Computed values

- Pb2CoWO6 (space group C2/m): r2SCAN+U theoretical density 9.78 g/cm^3, signed distance to the hull of all other phases (positive above) 18 meV/atom
- Sc3Ga2B4Al3N12 (space group P3): optB88-vdW (remark: doubtful: it includes the strain energy of another functional's geometry) ΔHf -1.3 eV per atom
- Fr3Bi2Cl9 (space group R3m): DD-r2SCANH with spin-orbit coupling calculated bandgap energy 4.6 eV
- KInSn2 (space group I-42d): DFT-r2SCAN volume 33 Å^3/atom